Calculated properties

antiferroelectric sodium cyanide (Pmmn) by PBEsol => unit cell volume (Z = 2) 93.42 Å³, volume per atom 15.57 Å³
CdSr$_5$O$_6$ (C2/m) by PBEsol => unit cell volume 386.1 Å³, number of formula units Z 2
Li2PdTeO6 (R3) by r²SCAN => unit cell volume (hexagonal axes) 324.6 Å³, number of atoms in the cell 30
ordered AsSe$_{0.5}$S$_{0.5}$ (P1) by r²SCAN+rVV10 => unit cell volume 307.0 Å³, number of atoms in the cell 12
PbHfO3 (I4/mcm) by r²SCAN => unit cell volume (20 atoms) 276.0 Å³
SnNiCu$_2$ (F$\bar{4}$3m) by PBE => unit cell volume 223.8 Å³, number of atoms in the cell 16
In$_6$PAs$_5$ (Cm) by r²SCAN => unit cell volume (Z = 2) 672.4 Å³
CsRbI$_2$O$_6$ (Pm) by r²SCAN => unit cell volume (10 atoms) 196.8 Å³
hexagonal trinickel nitride by r²SCAN => unit cell volume (8 atoms) 76.80 Å³
Ta2NbMoP4 (P3m1) by r²SCAN => unit cell volume 123.9 Å³, number of formula units Z 1
VNbBa$_2$O$_6$ (I4/mmm) by HSE06 => unit cell volume (20 atoms) 263.0 Å³
K3Na3LiAl3Ge2O12 (P1) by r²SCAN => unit cell volume 329.3 Å³, number of atoms in the cell 24
W$_2$MoH$_3$ (Cmcm) by r²SCAN => unit cell volume (24 atoms) 210.1 Å³
Ta6NiPt (Pm-3) by EAM (force field) => unit cell volume 139.3 Å³, number of formula units Z 1
In$_2$AlZnSr$_2$ (P1) by PET-OMat-S (machine-learned potential) => unit cell volume (6 atoms) 165.2 Å³
Mn$_6$GeSi (P4/mmm) by r²SCAN => unit cell volume 99.44 Å³, number of formula units Z 1, volume per atom 12.43 Å³
Al$_2$GaN$_3$ (Cm) by PBEsol => unit cell volume (Z = 4) 258.3 Å³
AlCuF$_2$Cl$_2$ (P4mm) by LDA => unit cell volume (Z = 1) 93.33 Å³
AlSb$_3$O$_6$ (Cmc2$_1$) by HSE06 => unit cell volume 660.0 Å³, number of atoms in the cell 40
AlLiB$_4$C$_4$ (P6$_3$mc) by r²SCAN => unit cell volume (Z = 2) 184.6 Å³
GaCd$_2$CuS$_4$ (I$\bar{4}$2m) by r²SCAN => unit cell volume 349.0 Å³, number of formula units Z 2, volume per atom 21.81 Å³
Al$_4$CuPtRh$_2$ (R$\bar{3}$m) by optB88-vdW => unit cell volume (hexagonal axes) 335.0 Å³, number of atoms in the cell 24, volume per atom 13.96 Å³
Zn$_5$CaSe$_2$Te$_4$ (P3m1) by PBEsol => unit cell volume 335.4 Å³, number of atoms in the cell 12
WTaN$_2$ (Cm) by PBEsol => unit cell volume (24 atoms) 288.2 Å³
SrIr2O5 (P4bm) by r²SCAN => unit cell volume 198.7 Å³, number of formula units Z 2, volume per atom 12.42 Å³
Pt$_4$Ti$_4$Si$_3$Ge (P$\bar{4}$3m) by PBEsol => unit cell volume 201.3 Å³, number of formula units Z 1
Ta5Sn4 (P4/m) by r²SCAN => unit cell volume 186.1 Å³, number of atoms in the cell 9, volume per atom 20.68 Å³
Hg7O6Cl2 (P-1) by r²SCAN+rVV10 => unit cell volume (Z = 1) 272.6 Å³
Sn2HfSiO8 (P2) by PBEsol => unit cell volume 130.5 Å³, number of atoms in the cell 12, volume per atom 10.88 Å³
Zn$_4$Cd$_2$SeTe$_5$ (P3m1) by r²SCAN => unit cell volume 353.5 Å³, number of atoms in the cell 12
MoTa (Cmmm) by PBE+SOC => unit cell volume (4 atoms) 67.54 Å³
Cu2ZnSnSe4 (I-42m) by PET-OMAD-S (machine-learned potential) => unit cell volume 362.1 Å³, number of atoms in the cell 16